DFT results

* barium zirconate (No. 194): SevenNet-l3i5 (machine-learned potential) volume of the unit cell (Z = 6) 479.6 Å³, volume per atom 15.99 Å³
* Nd5AsS5 (No. 12): r2SCAN meta-GGA cell volume (Z = 2) 587.0 Å³
* Y3InAl4O12 (yttrium indium aluminum oxide) (No. 146): MACE-MPA-0 (machine-learned potential) cell volume (hexagonal axes) 689.4 Å³, number of atoms in the cell 60
* BeMg3S4 (beryllium magnesium sulfide) (No. 121): r2SCAN meta-GGA volume of the conventional unit cell 325.8 Å³, number of atoms in the cell 16, volume per atom 20.36 Å³
* chalcopyrite silver gallium sulfide (No. 122): DFT (PBEsol) volume of the unit cell 339.6 Å³, number of atoms in the cell 16, volume per atom 21.23 Å³
* intermetallic Ti4FePd3 (No. 123): r2SCAN meta-GGA cell volume 117.8 Å³, number of atoms in the cell 8, volume per atom 14.72 Å³
* Sc3RuBr4 (scandium ruthenium bromide) (No. 87): r2SCAN+rVV10 unit cell volume (Z = 8) 1816 Å³, volume per atom 28.38 Å³
* Zr2IrNiGe4 (zirconium iridium nickel germanide) (No. 6): DFT (PBEsol) unit cell volume 135.0 Å³, number of atoms in the cell 8